| Compound | Space group | Theory | Result |
|---|---|---|---|
| C15 TiCo2 | Fd-3m | DFT-r2SCAN | rms displacement along one axis at 0 K (Ti) 0.048 Å; rms displacement along one axis at 0 K (Co) 0.040 Å |
| MnRh<sub>2</sub>Se<sub>4</sub> | Fd-3m | DFT-r2SCAN | rms displacement along one axis at 0 K (Mn) 0.046 Å; rms displacement along one axis at 0 K (Rh) 0.033 Å; rms displacement along one axis at 0 K (Se) 0.038 Å |